junction between KNbO₃ and BaTiO₃ on a (001) KNbO₃ substrate by a dielectric-dependent hybrid + spin-orbit coupling (remark: this method failed a lab check: barrier for electrons) => CBO (BaTiO₃ relative to KNbO₃) 0.438 eV
orthorhombic InNaK₂As₂ [Ibam] by r2SCAN+rVV10 shifted to the HSE06 gap => n(0) 2.69, electronic contribution to the dielectric constant 7.23, index of refraction n for 589 nm light 3.20, long-wavelength Δn 0.155, Δn(589 nm) 0.221, lowest photon energy with direct absorption coefficient α_dir ≥ 1 μm⁻¹ 1.55 eV
Be3Al2Si6O18 [P6/mcc] by HSEsol => c33 296 GPa, c44 65.8 GPa, c66 89.8 GPa [measured: C33 = 265 GPa (beryl), C44 = 67.7 GPa (beryl), C66 = 97.25 GPa (beryl)]
AgBiGeTe3 [Imm2] by hybrid DFT (HSE06) => calculated SOC-corrected band gap 0.00 eV
trigonal InGeTe₃ [P-31m] by HSE06 + spin-orbit coupling => undoped thermopower S at 600 K with relaxation time inversely proportional to the DOS 369 uV/K, undoped thermopower S at 900 K with relaxation time inversely proportional to the DOS 103 uV/K
trigonal IrRbSe₂ [P-3m1] by DFT (LDA) => softest optical mode frequency at q = 0 (negative if unstable) 78.77 cm⁻¹
P6/mmm YSi2(10-11) on Fm-3m YH2(111) by r2SCAN+rVV10 => W_sep 1.40 J/m2, shortest distance across the interface 2.11 Å, contact potential across the interface 1.17 eV
monoclinic ZrCd₂Na₃O₆ [C2/m] by hybrid DFT (HSE06) => calculated lowest direct bandgap 0.30 eV
cubic LaSr₃AsSe₃ [I-43m], neutral Se-site vacancy, Se-rich by r2SCAN+rVV10 => E_f 5.0 eV
monoclinic C₁₂H₈Cl₂N₂O₂Os [Pc] by hybrid DFT (HSE06) => calculated lowest direct bandgap 3.07 eV, calculated SOC-corrected band gap 2.94 eV, calculated min. direct gap (incl. SOC) 2.98 eV
hexagonal CaSi₂ [P6/mmm], on the lattice of BaSi2 by DFT-PBEsol => softest optical mode frequency at q = 0 (negative if unstable) -174.7 cm⁻¹
Ti3Rh2Au3 [P-62m] by DFT (r2SCAN) => ε″ (interband, 0.5 eV) 65, ε″ (interband, 0.75 eV) 51, ε″ (interband, 1 eV) 45, ε″ (interband, 1.25 eV) 34, ε″ (interband, 1.5 eV) 38, ε″ (interband, 2 eV) 21
RbCaI3 [Cmcm] by r2SCAN+rVV10 => formation energy -1.8 eV atom⁻¹
hexagonal GaNi₃Y₂ [P6₃/mmc] by DFT (r2SCAN) => ε″ (interband, 0.5 eV) 43, ε″ (interband, 0.75 eV) 41, ε″ (interband, 1 eV) 38, ε″ (interband, 1.25 eV) 34, ε″ (interband, 1.5 eV) 28, ε″ (interband, 2 eV) 27
orthorhombic Al₂CO [Pna2₁] by DFT (r2SCAN) => elastic constant C11 321 GPa, elastic constant C12 100 GPa, elastic constant C13 110 GPa, elastic constant C22 312 GPa, elastic constant C23 81.5 GPa, elastic constant C33 277 GPa
monoclinic In₆Ba₈O₁₇ [C2/m] by GW (G0W0 from r2SCAN) => calculated band gap E_g 2.1 eV